Calculated properties

[r²SCAN with HSE06's shift] amorphous GeSiSe (atomic ratio Ge:Si:Se = 5:35:60) (remark: a learned potential made the glass; this method failed a lab check: Tauc gap, between like materials): calculated optical band gap (Tauc) = 2.30 eV
[r²SCAN with HSE06 band edges] Y4Al2O9 (P21/c), Mg on Y's site, site 4e at 0.41 0.63 0.06 (remark: further charges may be stable): E_ZPL (electron capture, initial charge 0) = 4.56 eV, lattice reorganization energy λ (e⁻ capture, initial q = 0) = 1.33 eV, mean phonon energy ħω for electron capture at q = 0 = 59 meV, lower limit of the Huang-Rhys parameter for electron capture at q = 0 = 22.5, classical energy barrier to non-radiative electron capture by the defect in charge state 0 = 1.95 eV, vertical emission energy for radiative electron capture by the 0 state = 3.23 eV
[r²SCAN] Gd3Ni6Ga2 (Im-3m) (remark: the magnetic order is undecided): maximum local moment m_max = 7.09 Bohr magnetons, magnetisation μ0M = 1.49 T, magnitude of the spin polarization at the Fermi level = 17 %, ferromagnetic stabilization energy relative to the lowest competing magnetic order = 3 meV per magnetic atom
[PET-OMat-S (machine-learned potential)] orthorhombic In4AlP3As2 (Imm2, No. 44), Va(P)⁰ defect (next to 2 Al and 2 In), 30-atom cell, from the pure elements: formation enthalpy = 2.6 eV